Q: What does r²SCAN give for Co₆BeSi₁₂ in C2/m?
A: The unit cell volume (38 atoms) is 455.6 Å³.

Task: estimate the PET-OMAD-S (machine-learned potential) result for MgPd₂Ag in C2/m.
Answer: unit cell volume (Z = 2) 123.6 Å³